Simulation summary

| crystal | symmetry | case | theory | remark | result | experimental value |
|---|---|---|---|---|---|---|
| P63/mmc Ti2GaN(0001) on I4mm BaSrTi2O6(100) [perovskite (110)] | - | - | r²SCAN+rVV10 | this method failed a lab check: work of separation | work of separation per unit area 2.66 J m⁻² | - |
| CrAu8In2 | Immm | - | DFT-r2SCAN | - | largest local spin moment inside an integration sphere 3.70 μB | - |
| BeCd3Se2Te2 | Pmm2 | - | r²SCAN0 | - | calculated Eg 2.5 eV | - |
| GaSe2 | P1 | Se vacancy, site 1a at 0.5 0.89 0.24 | r²SCAN+rVV10 with HSE06 band edges | From another starting structure this defect rearranged the whole cell, so a lower form exists, its energies are upper limits, and its levels may be wrong | (0/−) level relative to the valence band maximum 1.02 eV; (0/−) level's depth below the conduction band minimum 0.58 eV; (−/2−) level relative to the valence band maximum 1.54 eV; (−/2−) level's depth below the conduction band minimum 0.06 eV | - |
| Co10Ni5Pt | Immm | - | PBEsol+DMFT | - | calculated Eg 0.0 eV | - |
| AlWN3 | P21/m | - | DFT-r2SCAN | - | conduction-band effective mass 0.64 m0 | - |
| t-ZrO2 | - | iron-for-zirconium substitution | r²SCAN with HSE06 band edges | further charges may be stable | (3+/+) level relative to the valence band maximum 0.98 eV; (3+/+) level's depth below the conduction band minimum 4.72 eV; (+/−) level relative to the valence band maximum 1.48 eV; (+/−) level's depth below the conduction band minimum 4.22 eV | - |
| Pb2GdSbO6 | C2/m | - | DFT-r2SCAN | - | absolute local spin moment on Gd including SOC 6.81 μB; total ms (with SOC) 6.97 μB per formula unit | - |
| Mn2Co3Si | Cmmm | (001) biaxial strain, ε = +3% | DFT-PBEsol | - | longest center-to-vertex distance in the Mn coordination polyhedron 2.880 Å; strain perpendicular to the (001) plane -2.990 % | - |
| Fe2Ir | I4/mmm | double counting: fixed, bands: r2scan, kelvin: 600 | r²SCAN+DMFT at 600 K with a fixed double counting, paramagnetic | - | DMFT-calculated electronic gap of the paramagnet 0.0 eV; maximum persistent local magnetic moment along one axis in the paramagnetic state (DMFT) 2.26 μB; largest instantaneous local magnetic moment along one axis from DMFT 2.60 μB | - |
| C15H14ClN | Cc | - | r²SCAN+rVV10 | - | average volume per atom 10 Å³/atom | - |
| IrAlF6(10-10) surface | R-3 | slab thickness = 4.3 Å | r²SCAN+rVV10 | - | E_surf 1.0 J m⁻² | - |
| tetragonal BaTiO3 | - | niobium-for-titanium substitution | DD-RSH-CAM | further charges may be stable; By its imaginary polar vibration the perfect crystal would distort at 0 K, and these numbers are for the undistorted form | (+/0) level relative to the valence band maximum 3.87 eV; (+/0) level's depth below the conduction band minimum 0.47 eV | - |
| VNi15Ge4 | P4/mmm | - | DFT-r2SCAN | - | calculated Eg 0.0 eV | - |
| θ-TaN | P-6m2 | - | DFT-r2SCAN | - | modulus of the nitrogen nuclear quadrupole coupling e²Qq/h 0.050 MHz; highest pure quadrupole resonance frequency of nitrogen 0.038 MHz | - |
| Sr2MgPd4Ge3 | P-4m2 | - | DFT-r2SCAN | - | electric field gradient Vzz at Sr 1.61 ×10²¹ V/m²; electric field gradient asymmetry η at the strontium nucleus 0.47; modulus of the strontium nuclear quadrupole coupling e²Qq/h 11.8 MHz; highest pure quadrupole resonance frequency of strontium 1.94 MHz; electric field gradient Vzz at Mg 0.72 ×10²¹ V/m²; electric field gradient asymmetry η at the magnesium nucleus 0.00 | - |
| Ba6PdPtAu | P-31c | - | DFT-r2SCAN | - | number of electrons per f.u. not assigned to any atom 0.07 | - |
| LaY2Al | P4/mmm | - | DFT-r2SCAN | - | largest local spin moment inside an integration sphere 0.27 μB | - |
| cubic SrN2O6(110) grown on cubic AlP(110), coincidence cell 2 | - | - | r²SCAN+rVV10 with HSE06 band edges | - | Ev(SrN2O6) - Ev(AlP) -4.30 eV; Ec(SrN2O6) - Ec(AlP) -0.785 eV | - |
| In2Al2PBi3 | P3m1 | - | SOGGA | - | average volume per atom 31 Å³/atom | - |
| CdS | R3m | at 300 K | r²SCAN+rVV10 | - | median mean free path of heat-carrying phonons 100 nm; median group velocity of heat-carrying phonons 1.7 km s⁻¹; median lifetime of the phonons responsible for heat conduction 51 ps | - |
| Ba4Pb3Ti4Nb4O24 | P-42m | - | DFT-r2SCAN | - | density 6.85 g/cm3; energy above the lowest-energy combination of other phases 53 meV/atom; cohesive energy (E_coh) 6.21 eV/atom; density of states at the Fermi level 0.21 per eV per atom | - |
| ZrO2 covered by crystalline AlRu, with 7 interfacial O atoms per nm² | - | - | r²SCAN with HSE06 band edges | a learned potential made the glass; doubtful | φBp 3.757 eV | - |
| LiBeTaO4 | Pnma | (011) surface | DFT-r2SCAN | - | surface IP 6.9 eV | - |
| BaCdPuO5 | C2/c | - | r²SCAN+U | - | electric field gradient Vzz at Ba 16.2 ×10²¹ V/m²; electric field gradient asymmetry η at the barium nucleus 0.08; modulus of the barium nuclear quadrupole coupling e²Qq/h 92.3 MHz; highest pure quadrupole resonance frequency of barium 46.2 MHz; electric field gradient Vzz at Cd 11.4 ×10²¹ V/m²; electric field gradient asymmetry η at the cadmium nucleus 0.89 | - |
| HfZrO4 | P21 | hydrogen in an interstitial position | DD-RSH-CAM | further charges may be stable | (+/−) level relative to the valence band maximum 4.71 eV; (+/−) level's depth below the conduction band minimum 2.03 eV | - |
| Ca4GeSe5 | I4 | - | r²SCAN+rVV10 and r²SCAN | - | stiffness coefficient c11 116 GPa; stiffness coefficient c12 26.5 GPa; stiffness coefficient c13 15.7 GPa; stiffness coefficient c33 115 GPa; stiffness coefficient c44 24.2 GPa; stiffness coefficient c66 36.4 GPa | - |
| ZrSi3CGe3 | Amm2 | - | DFT-HSE06 | - | average volume per atom 16 Å³/atom | - |
| La2MnGe4 | Amm2 | - | DFT-r2SCAN | - | dNN(Mn–Ge) 2.45 Å; nearest-neighbour spacing d(Ge–Ge) 2.58 Å; dNN(La–Ge) 3.12 Å | - |
| Mg2La3Ga9 | C2/m | neutral antisite magnesium on the gallium sublattice (3-fold site), 28-atom supercell, referenced to the pure elements | DFT-PBEsol | - | E_form 0.7 eV | - |
| TlF3 | Im-3 | - | DFT-r2SCAN | - | energy above hull (E_hull) 51 meV/atom; cohesive energy (E_coh) 3.13 eV/atom; density 6.20 g/cm3; formation energy with SOC -1.921 eV/atom | TlF3 (Pnma): density = 8.65 g/cm³ (298 K); TlF3 (orthorhombic, Pnma): formation enthalpy = -573 kJ/mol |
| In3Sn | P4/mmm | - | DFT-r2SCAN | - | nearest-neighbour spacing d(In–In) 3.30 Å; dNN(In–Sn) 3.30 Å | - |